Computed values

Sb2Se2ICl (space group C2/m)
functional: HSE06+D3(BJ)
conventional cell volume: 694.6 Å³
number of formula units Z: 4

B20 CoSi (space group P213)
functional: MACE-MPA-0 (machine-learned potential)
conventional cell volume: 85.90 Å³
number of atoms in the cell: 8

Ca26NiO27 (space group Fm-3m)
functional: r2SCAN meta-GGA
conventional cell volume (216 atoms): 2935 Å³

KAu4In6 (space group P-6m2)
functional: DFT (PBEsol)
conventional cell volume (11 atoms): 250.2 Å³

monoclinic ordered MoGe<sub>0.5</sub>Si<sub>0.5</sub>As (space group Cm)
functional: r2SCAN meta-GGA
conventional cell volume: 198.5 Å³
number of atoms in the cell: 12

hexagonal CsCaPO<sub>4</sub> (space group P6<sub>3</sub>)
functional: r²SCAN+rVV10
conventional cell volume: 263.6 Å³
number of formula units Z: 2
volume per atom: 18.83 Å³

hexagonal Nb<sub>6</sub>AlSiC<sub>4</sub> (space group P-6m2)
functional: DFT (PBEsol)
conventional cell volume: 155.4 Å³
number of formula units Z: 1

rhombohedral Sc<sub>2</sub>Pd<sub>6</sub>Ga (space group R-3m)
functional: r2SCAN meta-GGA
conventional cell volume (hexagonal axes): 453.9 Å³
number of atoms in the cell: 27
volume per atom: 16.81 Å³

CdZn2Be2S5 (space group P1)
functional: r²SCAN+rVV10
conventional cell volume: 180.8 Å³
number of formula units Z: 1

monoclinic Ca<sub>3</sub>Ag<sub>4</sub>Zn<sub>2</sub> (space group C2/m)
functional: r2SCAN meta-GGA
conventional cell volume: 408.2 Å³
number of formula units Z: 2
volume per atom: 22.68 Å³

CdMnPI (space group Cm)
functional: DFT-LDA
conventional cell volume (8 atoms): 188.2 Å³

monoclinic Al<sub>3</sub>GaN<sub>3</sub>P (space group Cm)
functional: PET-MAD-S 1.6 (machine-learned potential)
conventional cell volume: 405.0 Å³
number of formula units Z: 4
volume per atom: 12.66 Å³

orthorhombic CeTe<sub>3</sub> (space group Cmcm)
functional: r²SCAN+D3
conventional cell volume (Z = 4): 502.4 Å³

tetragonal Mn<sub>4</sub>Co<sub>3</sub>Fe (space group P4/mmm)
functional: MEAM (force field)
conventional cell volume (Z = 1): 92.20 Å³
volume per atom: 11.52 Å³

orthorhombic Fe<sub>3</sub>Si (space group Immm)
functional: r2SCAN meta-GGA
conventional cell volume: 91.68 Å³
number of formula units Z: 2
volume per atom: 11.46 Å³

HfTiZr2O8 (space group C222)
functional: MACE-MPA-0 (machine-learned potential)
conventional cell volume: 336.4 Å³
number of formula units Z: 2